Simulation summary

Formula & Symmetry & Theory & L* (CIELAB colour) & a* & b* (CIELAB color) & Colour coordinate C* (CIELAB) \\
\hline
Ca2RhIn & Cm & r2SCAN+rVV10 & 75 & 1 & 4 & 4 \\
Mg$_2$Pd$_3$Pt$_4$ & No. 12 & DFT-r2SCAN & 84 & 0.00 & 3 & 3 \\
Dy$_2$Ni$_3$B$_6$ & No. 65 & DFT-r2SCAN & 77 & 4 & 5 & 6 \\
La7Sn3C2 & Cmmm & DFT-r2SCAN & 75 & 1 & 2 & 2 \\
PdAu$_2$Zn & No. 139 & DFT-r2SCAN & 83 & 0.00 & 10 & 10 \\
YPtZn & No. 189 & DFT-r2SCAN & 76 & 3 & 5 & 6 \\
YCuPH & P4/nmm & DFT-r2SCAN & 72 & -1 & 2 & 2 \\
CaAg$_2$As$_2$ & No. 139 & DFT-r2SCAN & 69 & 2 & -4 & 4 \\
Pd4AlSi & Pnma & DFT-r2SCAN & 78 & -2 & 4 & 5 \\
AgAu$_3$Zn & No. 2 & DFT-r2SCAN & 92 & -2 & 20 & 20 \\
CaAuBi & No. 216 & r2SCAN+rVV10 & 75 & 2 & -4 & 5 \\
La$_4$Rh$_7$Bi$_6$ & No. 229 & DFT-r2SCAN & 73 & 3 & 0.00 & 3 \\
Ni4Cu3Zn2 & C2/m & DFT-r2SCAN & 80 & 2 & 3 & 4 \\
PaOBr$_2$ & No. 160 & r2SCAN+rVV10 & 43 & -2 & -9 & 9 \\
La$_2$FeRu$_3$ & No. 166 & DFT-r2SCAN & 82 & 3 & 4 & 5 \\
ScAuGa$_2$ & No. 63 & DFT-r2SCAN & 79 & 1 & 0.00 & 1 \\